When Zn4Ga5Al (P-1) is calculated with r²SCAN, the C11 is 103 GPa, the C12 is 55.1 GPa, the C13 is 51.9 GPa, the C22 is 90.6 GPa, the C23 is 52.2 GPa and the C33 is 109 GPa.